When AlN(10-10) grown on ZnO(10-10) is calculated with r2SCAN+rVV10, the interfacial work of separation is 3.75 J/m², the smallest cross-interface atomic separation is 1.83 Å and the interface dipole potential is 0.03 eV. We ran r2SCAN with HSE06 band edges on a vanadium-on-iridium antisite defect in IrV₃O₉ in C2/c (remark: further charges may be stable) and found that its ZPL position for electron capture by a center of charge +1 is 0.98 eV, its Franck–Condon shift for electron capture at charge +1 is 0.20 eV, its average phonon energy ⟨ħω⟩ for electron trapping at a defect of charge +1 is 77 meV, its lower bound on the Huang–Rhys factor S for electron capture in charge state +1 is 2.5, its classical barrier for nonradiative electron capture in the +1 charge state is 0.79 eV and its emission peak energy for radiative electron capture in charge state +1 is 0.78 eV.